Calculated properties

MgCuNiIn (F-43m) | RPA@r2SCAN | formation energy -0.16 eV/atom
La0.5Bi0.5Al0.5Sc0.5O3/KNbO3 on La0.5Bi0.5Al0.5Sc0.5O3(001) | a dielectric-dependent hybrid with spin–orbit coupling (remark: this method failed a lab check: barrier for electrons) | electron barrier from the first layer into the second -1.73 eV
monoclinic Na2CuZnF6 (P21/c) | r2SCAN+U | mean Bader basin volume (Na) 8.1 Å³ | mean Bader basin volume (Cu) 8.7 Å³ | mean Bader basin volume (Zn) 8.4 Å³ | mean Bader basin volume (F) 13.7 Å³
monoclinic SrAu3Ga2 (C2/m) | r2SCAN | states at Fermi level with spin-orbit coupling 0.35 per eV per atom
clinopyroxene CoGeO3 | r2SCAN+U | field gradient Vzz (Ge) -10.0 ×10²¹ V/m² | field gradient's asymmetry (Ge) 0.41 | quadrupole coupling size (Ge) 47.4 MHz | highest NQR line (Ge) 7.79 MHz
monoclinic Ni2Te3O8 (C2/c), (100) surface | r2SCAN | surface energy 0.52 J/m2
Hf2AlGe3 (Amm2), (001) surface | r2SCAN | surface energy 1.20 J/m2
monoclinic Rh3Se2 (C2/c) | HSE06 | calculated band gap 0.00 eV